Calculated properties

crystal, symmetry, theory, total magnetic moment [μB/formula unit]
InRh5V6O24, C2/m, DFT-LDA, 0.00